Within r²SCAN, VIr2Pd (Amm2, orthorhombic) is found to have a total spin moment (SOC included) of 0.05 μB per formula unit.
Y6IrAs2 (P-62m) was studied in r2SCAN+rVV10, where its total spin moment (SOC included) equals 3.66 μB per formula unit.
La4PtIn (F-43m, cubic) was studied in r²SCAN, where its total spin moment (SOC included) equals 0.88 μB per formula unit.
Within r²SCAN, Ba7Au2N2 (C2/m) is found to have a total spin moment (SOC included) of 0.87 μB per formula unit.